Q: What does r²SCAN+U+rVV10 give for Pd2CuBr6 (C2/c)?
A: The Cu-site V_zz is -5.00 ×10²¹ V/m², the asymmetry parameter of the electric field gradient at Cu is 0.01, the magnitude of C_Q(Cu) is 26.6 MHz and the highest Cu NQR frequency is 13.3 MHz.

Task: estimate the hybrid DFT (HSE06) result for LiLaSTe (R-3m).
Answer: lowest q = 0 optical phonon frequency ν_opt (minus sign if imaginary) 53.18 1/cm